Computed values

r2SCAN meta-GGA gives monoclinic RbS2IO8 in C2/m a hull distance of 0.0 meV/atom, an energy of cohesion of 3.83 eV per atom, a crystal density of 3.11 g/cm³ and a ΔE_f with SOC of -1.281 eV per atom. r²SCAN+U+rVV10 predicts that monoclinic Fe2Cl3F in C2/m has a hull distance of 46 meV/atom and a crystal density of 3.07 g/cm³. r²SCAN+U+rVV10 predicts that monoclinic CuZnO3H3Cl in P21/m has a hull distance of 1 meV/atom and a crystal density of 3.66 g/cm³. r²SCAN+rVV10 predicts that BNH2Br2 in Cmc21 has a hull distance of 44 meV/atom, an energy of cohesion of 3.81 eV per atom and a crystal density of 3.14 g/cm³. r²SCAN+rVV10 gives tetragonal Mg2K2SbAs in P4mm a hull distance of 15 meV/atom, an energy of cohesion of 2.67 eV per atom, a crystal density of 3.10 g/cm³ and a ΔE_f with SOC of -0.782 eV per atom. r²SCAN+rVV10 predicts that monoclinic Zn3TeSe2 in Cc has a hull distance of 14 meV/atom, an energy of cohesion of 2.88 eV per atom, a crystal density of 5.50 g/cm³ and a ΔE_f with SOC of -0.712 eV per atom. r²SCAN+U gives monoclinic WAlO4 in P21/c a hull distance of 51 meV/atom and a crystal density of 7.50 g/cm³. In experiments on WAlO4 (C2/m), the density is 7.69 g/cm³ (single crystal). r2SCAN meta-GGA predicts that tetragonal TlRb3F6 in I4/mmm has a hull distance of 103 meV/atom, an energy of cohesion of 3.51 eV per atom, a crystal density of 4.21 g/cm³ and a ΔE_f with SOC of -2.538 eV per atom. r²SCAN+rVV10 predicts that BaOs2F12 in P-1 has a hull distance of 0.0 meV/atom, an energy of cohesion of 4.53 eV per atom, a crystal density of 6.03 g/cm³ and a ΔE_f with SOC of -2.524 eV per atom. r2SCAN meta-GGA predicts that tetragonal Sc2Ce2Si2O in I4/mmm has a hull distance of 0.0 meV/atom, an energy of cohesion of 5.55 eV per atom and a crystal density of 5.01 g/cm³. r2SCAN meta-GGA predicts that monoclinic UO6Se in P21/c has a hull distance of 0.0 meV/atom, an energy of cohesion of 5.08 eV per atom, a crystal density of 5.45 g/cm³ and a ΔE_f with SOC of -1.961 eV per atom. Experiment gives UO6Se (α) a formation enthalpy of -1539.3 kJ/mol, or -1.9942 eV/atom (single crystal, 298.15 K, solution calorimetry). r2SCAN meta-GGA gives monoclinic ReCa3O6 in P21/c a hull distance of 6 meV/atom, an energy of cohesion of 5.84 eV per atom, a crystal density of 5.23 g/cm³ and a ΔE_f with SOC of -2.750 eV per atom. r²SCAN+rVV10 predicts that monoclinic SrNa4Si2Te6 in C2 has a hull distance of 0.0 meV/atom, an energy of cohesion of 3.34 eV per atom, a crystal density of 4.12 g/cm³ and a ΔE_f with SOC of -0.935 eV per atom. r2SCAN meta-GGA gives rhombohedral Al3TlCs2F12 in R-3m a hull distance of 0.0 meV/atom, an energy of cohesion of 4.90 eV per atom, a crystal density of 4.68 g/cm³ and a ΔE_f with SOC of -3.514 eV per atom. r2SCAN meta-GGA gives monoclinic Mn2P2S7 in C2 a hull distance of 54 meV/atom, an energy of cohesion of 3.64 eV per atom and a crystal density of 2.63 g/cm³. r²SCAN+rVV10 gives rhombohedral AgTl4Na3Cl8 in R-3m a hull distance of 38 meV/atom, an energy of cohesion of 3.12 eV per atom, a crystal density of 5.08 g/cm³ and a ΔE_f with SOC of -1.417 eV per atom. r²SCAN+rVV10 predicts that tetragonal PrKTe4 in P4/nbm (remark: 4f levels left out) has a hull distance of 0.0 meV/atom, a crystal density of 5.46 g/cm³ and a ΔE_f with SOC of -1.130 eV per atom. r2SCAN meta-GGA gives tetragonal TbNaF4 in I41/amd (remark: 4f levels left out) a hull distance of 27 meV/atom and a crystal density of 5.43 g/cm³. r2SCAN meta-GGA gives Ba3MgPu2O9 in P-3m1 a hull distance of 5 meV/atom, an energy of cohesion of 5.79 eV per atom, a crystal density of 7.72 g/cm³ and a ΔE_f with SOC of -3.186 eV per atom. r2SCAN meta-GGA predicts that triclinic CuMg2P2O8 in P-1 has a hull distance of 0.0 meV/atom, an energy of cohesion of 5.30 eV per atom and a crystal density of 3.50 g/cm³. r2SCAN meta-GGA predicts that trigonal Al2TeO6 in P321 has a hull distance of 66 meV/atom, an energy of cohesion of 5.26 eV per atom, a crystal density of 5.33 g/cm³ and a ΔE_f with SOC of -2.306 eV per atom. r2SCAN meta-GGA predicts that rhombohedral PbPdB2O6 in R-3 has a hull distance of 40 meV/atom, an energy of cohesion of 5.33 eV per atom, a crystal density of 6.19 g/cm³ and a ΔE_f with SOC of -1.662 eV per atom. r2SCAN meta-GGA gives monoclinic Sc2UCa3As6 in C2/m a hull distance of 36 meV/atom, an energy of cohesion of 4.46 eV per atom, a crystal density of 5.20 g/cm³ and a ΔE_f with SOC of -1.396 eV per atom. r2SCAN meta-GGA gives monoclinic Ta3O6N in Cm a hull distance of 9 meV/atom, an energy of cohesion of 7.38 eV per atom, a crystal density of 7.89 g/cm³ and a ΔE_f with SOC of -2.803 eV per atom.